* Rb2PuCl5(100) slab [Pnma, No. 62], terminated by Cl over Cl and 2 Rb, from the bulk band edges: HSE06 surface ionization energy 6.04 eV
* NiPtCuGa [F-43m, No. 216]: r2SCAN colour CIELAB (L*) 79, colour CIELAB (a*) -4, colour CIELAB (b*) 2, colour CIELAB (C*) 5
* La4PtS7 [C2/m, No. 12]: r2SCAN absorption of a small sphere in water (400 to 700 nm) 3.2 μm²/μm³, absorption of a small sphere in water (700 to 1350 nm) 7.1 μm²/μm³
* Y4C2BiSb [P-6m2, No. 187]: r2SCAN plasma frequency 4.20 eV, rms Fermi velocity 7.04 ×10⁵ m/s, resistivity times mean free path 23.5 ×10⁻¹⁶ Ω m², lowest plasma frequency 0.69 eV, highest plasma frequency 5.12 eV, resistivity times mean free path along best axis 16.1 ×10⁻¹⁶ Ω m²
* vacancy-ordered double perovskite Rb2TeBr6 [Fm-3m], on the r2SCAN+rVV10 structure: PBE0 calculated least direct gap 3.39 eV
* SiH4 [I-43m, No. 217]: PET-OMat-S+D3(BJ) (machine-learned potential) volume 12.5 Å³/atom
* K3PaPu3Se8 [R-3m, No. 166]: r2SCAN+rVV10 magnetisation 0.39 T
* SrMgZnAl [F-43m], at 1.5 GPa: HSE06 volume 22.9 Å³/atom
* Ga3Sn5F19 [I4cm]: r2SCAN mean Bader basin volume (Ga) 6.6 Å³, mean Bader basin volume (Sn) 21.5 Å³, mean Bader basin volume (F) 14.4 Å³
* NbAs [I41md, No. 109]: r2SCAN net moment 0.00 μB/atom
* Zr4ZnSnC2 [P-6m2]: PET-OMat-S (machine-learned potential) (remark: without LO-TO splitting) top optical phonon 549 cm-1
* CuSi2P3 [Imm2]: PET-OMat-S+D3(BJ) (machine-learned potential) lowest optical phonon at the zone centre (negative if imaginary) 92.94 cm⁻¹, mean lattice thermal conductivity at 300 K 21.01 W/(m K), mean lattice thermal conductivity at 300 K with a single isotope of each element 21.28 W/(m K)
* cubic BAs [F-43m, No. 216], carriers: holes: a thermal average over PBEsol's bands (fitted to HSE06's, with spin-orbit coupling) holes' conductivity mass on HSE06's bands 0.343 mₑ
* LaY2Ga4 [Immm]: r2SCAN field gradient Vzz (La) -5.22 ×10²¹ V/m², field gradient's asymmetry (La) 0.35, quadrupole coupling size (La) 26.0 MHz, highest NQR line (La) 5.51 MHz, field gradient Vzz (Y) 1.67 ×10²¹ V/m², field gradient's asymmetry (Y) 0.69
* KLiTmF5 [P21/c, No. 14], at 300 kelvin: r2SCAN median free path (heat carriers) 17 nm, median speed (heat carriers) 2.3 km/s, median lifetime (heat carriers) 6.0 ps
* C26H36Cd2N2S6(001) slab [P-1, No. 2], terminated by S (out of CS) over H, CdH2 (out of CdCH6), C, 2 C, C, HS, 2 C, 2 C, HS, H, C, 2 C, C, CdCH6, H, CS and CNH2, from the bulk band edges: r2SCAN+rVV10 surface electron affinity 2.25 eV
* NbTiMoSe6 [P3m1, No. 156]: r2SCAN+rVV10 (remark: doubtful) largest spin moment on one atom 0.622 μB
* gold(111)/titanium nitride (001): r2SCAN+rVV10 work of separation 1.76 J/m², work of adhesion (at most twice the metal's surface energy) 1.76 J/m², contact angle 64 degrees, spacing 2.63 Å
* ordered In0.2Ga0.8P [R3m, No. 160]: HSE06 (remark: doubtful: two programs disagree under PBEsol) energy of formation -0.46 eV/atom
* C12H6Li2O4 [P21/c], electrons: HSE06+SOC Seebeck coefficient at 900 K (doping 1e+18 per cm³) -767 μV/K, Seebeck coefficient at 900 K (doping 1e+19 per cm³) -569 μV/K, Seebeck coefficient at 900 K (doping 1e+20 per cm³) -370 μV/K, Seebeck coefficient at 900 K (doping 1e+21 per cm³) -168 μV/K
* YAu3Ga [Pnma]: r2SCAN resistivity times mean free path along worst axis 21.0 ×10⁻¹⁶ Ω m²
* Ti3FeC [Cmcm, No. 63]: r2SCAN nearest neighbours (Ti–C) 2.11 Å, nearest neighbours (Ti–Fe) 2.56 Å
* fergusonite LuTaO4 [C2/c, No. 15], Lu_Ta: r2SCAN with HSE06 band edges (remark: further charges may be stable) zero phonon line (electron capture at charge -1) 4.14 eV, relaxation energy (electron capture at charge -1) 1.04 eV, mean phonon energy (electron capture at charge -1) 46 meV, lower bound on the Huang Rhys factor (electron capture at charge -1) 22.7, classical barrier to nonradiative capture (electron capture at charge -1) 2.29 eV, emission peak if radiative (electron capture at charge -1) 3.09 eV
* Sc11Nb3O24 [P1, No. 1]: r2SCAN (remark: signs depend on the cell's orientation) piezoelectric stress coefficient (e11) -0.05 C/m², piezoelectric stress coefficient (e12) 0.16 C/m², piezoelectric stress coefficient (e13) 0.18 C/m², piezoelectric stress coefficient (e14) -0.27 C/m², piezoelectric stress coefficient (e15) -0.02 C/m², piezoelectric stress coefficient (e16) 0.09 C/m²